BaCa4Cd (space group P4/mmm) by HSEsol -> volume per atom 40.3 Å3/atom